First-principles data

r2SCAN+rVV10 run on C14H14Cl2N4Pb(100) slab [P2/c], top layer a half layer of Cl, then a half layer of Pb, H, a half layer of Cl and C, from the bulk band edges finished: VBM depth below vacuum = 6.3 eV